TiAu4 (I4/m, #87)
functional: PET-OMAD-S (machine-learned potential)
cell volume: 164.6 Å³
number of atoms in the cell: 10

AgInTeSe (I212121, #24)
functional: PET-MAD-S 1.6+D3(BJ) (machine-learned potential)
cell volume: 484.3 Å³
number of atoms in the cell: 16
volume per atom: 30.27 Å³